Calculated properties

CoO₄S (Pnma) by r2SCAN+U -> M_tot 0.00 μB per formula unit
InO₂Rb (P6₃/mmc) by r2SCAN+rVV10 -> M_tot 0.00 μB per formula unit
CoCu₂O₄Pb (P4/mmm) by DFT (r2SCAN) (remark: another spin order may be lower) -> M_tot 2.27 μB per formula unit
α-Sr2VO4 (I4/mmm) by DFT-PBE (remark: other calculations of this phase find no net moment) -> M_tot 0.83 μB per formula unit
F₈NpPu₂ (C2/m) by DFT (r2SCAN) -> M_tot 15.00 μB per formula unit
Li₄O₇P₂ (P1̄) by DFT (r2SCAN) -> M_tot 0.00 μB per formula unit
CuF₄Pt (Immm) by r2SCAN+D3(BJ) (remark: another spin order may be lower) -> M_tot 0.64 μB per formula unit
Be₂CrLiO₄ (R3̄m) by r2SCAN+U -> M_tot 0.00 μB per formula unit
Ba3TaNbCrO9 (P3m1) by r2SCAN+rVV10 (remark: another spin order may be lower) -> M_tot 2.00 μB per formula unit
Ir₂NiW (P4/mmm) by DFT (r2SCAN) -> M_tot 0.4 μB per formula unit
HfIn₂S₃ (P2₁/m) by rev-vdW-DF2 -> M_tot 0.00 μB per formula unit
In₈MgSc₇Te₁₆ (C2/m) by DFT (r2SCAN) -> M_tot 0.00 μB per formula unit
CoTiO3 (R-3) by revPBE (remark: in its own antiferromagnetic order) -> M_tot 0.00 μB per formula unit
O₃TaTl (P4mm) by DFT (r2SCAN) -> M_tot 0.00 μB per formula unit
CoI₂ (P4̄m2) by r2SCAN+rVV10 -> M_tot 0.00 μB per formula unit
CuO (R3̄c) by r2SCAN+U -> M_tot 0.00 μB per formula unit
Zn2GeSiN4 (P21) by hybrid DFT (HSE06) -> M_tot 0.00 μB per formula unit
Cd₃Mn₂Zr (P4/mmm) by r2SCAN-L -> M_tot 0.00 μB per formula unit
InNiBr3 (Pnma) by hybrid DFT (HSE06) (remark: another spin order may be lower) -> M_tot 2.0 μB per formula unit
AlCrN₅Sc₃ (R3m) by DFT (r2SCAN) -> M_tot 0.00 μB per formula unit
C₄RhSc₃ (C2/m) by DFT (r2SCAN) -> M_tot 0.00 μB per formula unit
As₂CaFeLi (P2₁/c) by hybrid DFT (HSE06) -> M_tot 0.00 μB per formula unit
AuSe₂Sn₃ (P4/nmm) by DFT (r2SCAN) -> M_tot 0.00 μB per formula unit
Ag2CrF5 (C2/c) by PBE+U -> M_tot 0.00 μB per formula unit